Computed values

Formula, Space group, Functional, Calculated least direct gap [eV], Calculated band gap with spin-orbit coupling [eV]
Na3LiH4, Cmmm, DFT-HSE06, 4.97, 4.72